Within r2SCAN, In2O3 in Pbca is found to have an In–O nearest-neighbor distance of 2.11 angstrom. a (10-10)-oriented Cs3B6H12Se4Br surface in P63mc (terminated by 2 H over Se, B, a half layer of H, B2H2 and Se, from the bulk band edges) was studied in r2SCAN, where its surface IP equals 6.75 eV. Within r2SCAN+rVV10, SiNO glass (atomic ratio Si:N:O = 52:38:10, ρ = 2.454 g/cm³) (remark: a learned potential made the glass) is found to have a minimum thermal conductivity at 300 K (Cahill-Pohl model) of 1.3 W/m-K, a Cahill minimum lattice thermal conductivity κ_min at high temperature of 1.7 W/m-K, a longitudinal wave velocity of 8.30 km/s and a transverse sound velocity v_t of 5.00 km/s. Within r2SCAN+U, CsTiVF6 in Imma is found to have an effective electron mass in the b direction of 2.4 m_0 and an electron m* (∥ c) of 48 m_0. Within r2SCAN+D3(BJ)-ATM, ordered CdS0.5Se0.25Te0.25 in P-4m2 is found to have an orientationally averaged effective hole mass (harmonic average) of 0.290 m_0. melilite-type Ba2ZnGe2OS6 was studied in r2SCAN, where its dω/dP of the highest-frequency phonon equals 4.0 cm-1/GPa, its mode Grüneisen parameter γ of the highest optical phonon equals 0.27, its minimum Grüneisen coefficient of vibrational modes with wavenumbers of at least 50 cm-1 equals 0.27 and its K equals 46 GPa. Within r2SCAN+rVV10, a (0001)-oriented zirconium(IV) telluride surface in P63mc (terminated by Te over Zr) is found to have an averaged surface energy E_surf of 0.16 J/m2, a cleavage energy of 20.1 meV/Å² and an average isotropic surface stress (positive = tensile) of 0.0 N/m. Within HSE06, Ba2Ge in Pnma is found to have a calculated bandgap of 0.31 eV. Within r2SCAN, a (010)-oriented Ca2FeReO6 surface in P21/c (5.5 Å film) is found to have a highest spin magnetic moment among all atomic sites of 3.434 Bohr magnetons. Within LDA, Y3Ni2Cu in P4/mmm (remark: doubtful: it includes the strain energy of another functional's geometry) is found to have a formation energy of -0.30 eV/atom. A neutral Cu interstitial in CsBeBr3 in R3m (35-atom cell) was studied in PBEsol, where its total magnetization of the cell equals 1 Bohr magnetons and its highest spin magnetic moment among all atomic sites equals 0.147 Bohr magnetons. Within r2SCAN, a (31-3)-oriented YGa3N4 surface in Cm is found to have a surface energy σ of 1.17 J/m2. Experiment gives LaPt (Cmcm) a formation enthalpy of -199 kJ/mol, or -1.03 eV/atom (298 K, high temperature calorimetry). LaPt in Cmcm was studied in revTPSS, where its formation energy equals -1.02 eV/atom. a (010)-oriented Sr2YGaTe5 surface in Cmc21 (terminated by YTe over Te) was studied in r2SCAN+rVV10, where its energy of filled surface states above the top of the valence band equals 0.27 eV and its azimuthally averaged tensile surface stress equals 0.5 N/m. Within r2SCAN with HSE06 band edges, the O vacancy in monoclinic Bi2Te2O5(TeO3)2 (site 4e at 0.06 0.65 0.34) is found to have a (0/2+) defect level above the top of the valence band of 2.12 eV, a (0/2+) defect level below the bottom of the conduction band of 1.94 eV, a (2−/0) defect level above the top of the valence band of 2.50 eV and a (2−/0) defect level below the bottom of the conduction band of 1.57 eV. Within HISS, VRh8 in I4/mmm (at 9 GPa) is found to have a volume of 12.9 Å³/atom. Within r2SCAN + spin-orbit coupling, p-type transport in Bi3AsS6 in P21/m (remark: The undoped crystal's own electrons and holes change the coefficient by 10 μV/K or more up to 10¹⁸ per cm³ at 600 K and up to 10²⁰ at 900 K, and the second set's often at heavier doping and lower temperature too. Those values, of which some even have their sign reversed, hang on the gap, and on giving electrons and holes the same relaxation time. r2SCAN usually makes a gap too narrow. HSE06 gives these bands a gap of 0.95 eV) is found to have a largest ratio of power factor to scattering time at 300 K of 10 ×10¹⁰ W/(m K² s), a largest ratio of power factor to scattering time at 600 K of 15 ×10¹⁰ W/(m K² s) and a largest ratio of power factor to scattering time at 900 K of 20 ×10¹⁰ W/(m K² s). CoH2Br2 in C2/m was studied in r2SCAN+U+rVV10, where its in-plane conduction-band effective mass equals 9.0 m_0, its DOS effective mass m_d* of the conduction band equals 15 m_0, its CB effective density of states at 300 K equals 1.4e+21 cm⁻³, its CB1–CB2 separation within the CBM spin channel equals 0.39 eV, its ΔE from CBM to opposite-spin CBM equals 2.19 eV and its m_h equals 2.3 m_0. Within r2SCAN, a (001)-oriented TiMo2Au surface in P42/mmc is found to have a workfunction of 4.10 eV. ScRhIn2 in Cmcm was studied in r2SCAN, where its average volume of scandium atoms by Bader partitioning equals 12.4 Å³, its average volume of rhodium atoms by Bader partitioning equals 23.0 Å³ and its average volume of indium atoms by Bader partitioning equals 22.7 Å³. ordered CoSn0.5Ge0.5 in P21/c was studied in r2SCAN, where its calculated band gap including spin-orbit coupling equals 0.00 eV. the thallium hexachloroplatinate (111) [Fm-3m]/beryllium oxide (10-10) [P63mc] interface was studied in r2SCAN+rVV10, where its interface separation energy equals 0.358 J/m2, its smallest cross-interface atomic separation equals 2.59 angstrom and its interface dipole barrier equals 0.00239 eV. Within LDA+U, by the generalised Bloch theorem, CoFe2In3AlO10 in R3m is found to have a spin-spiral wavelength λ (generalised Bloch theorem) of 10 angstrom. a (10-1)-oriented C24H28B2CaN16O2 surface in P-1 (terminated by H over H and HN, from the bulk band edges) was studied in r2SCAN+rVV10, where its surface IP equals 5.95 eV. BaSrH2Se in Cmcm was studied in HSE06, where its calculated minimum direct energy gap equals 3.44 eV and its calculated band gap including spin-orbit coupling equals 3.41 eV. Within r2SCAN, La3Y2Au3 in Immm is found to have a volume of 28.3 Å³/atom. Within r2SCAN, Sc4ZrO in C2/c is found to have a D_calc of 3.99 g/cc, a decomposition energy (negative if stable) of 25 meV atom⁻¹, a crystal binding energy relative to isolated atoms of 5.16 eV/atom and a N(E_F) of 0.92 per eV per atom. Within r2SCAN, ordered Sn0.25Ge0.75O2 in Immm is found to have a volume of 10.0 Å³/atom. Within r2SCAN, Ti4Ga5Sn in P4/m is found to have a mean atoms-in-molecules (AIM) charge on Ti of 1.05 e, a mean atoms-in-molecules (AIM) charge on Ga of -0.66 e and a mean atoms-in-molecules (AIM) charge on Sn of -0.89 e. Within r2SCAN, Ca3Ga2P4 in Pnnm (at 300 K) is found to have a median group velocity of heat-carrying phonons along the direction of lowest thermal conductivity of 2.2 km/s and a median lifetime of heat-carrying phonons along the direction of lowest thermal conductivity of 13 ps. A 2D sheet of Co2AsTe2 in P63/mmc (1 layer) was studied in rVV10, where its DOS near E_F (about ±0.2 eV) equals 0.613 states/eV per atom. Within r2SCAN, the complex formed by Mg at the Hf position and W at the Hf position in ordered Hf0.5Zr0.5O2 in Pc (an ordered alloy) (remark: some electrons of Mg_Hf–W_Hf(-6) may be the host's own; Mg_Hf–W_Hf(-6) may not be converged; some electrons of W_Hf(-4) may be the host's own) is found to have a binding energy E_b (positive means attraction) for Mg_Hf′′ + W_Hf′′′′ → (Mg_Hf-W_Hf)′′′′′′ of -0.88 eV.